First-principles data

| Crystal | Space group | Functional | Electron band mass [m0] |
|---|---|---|---|
| rhombohedral LaRbSe2 | R-3m | LDA | 0.55 |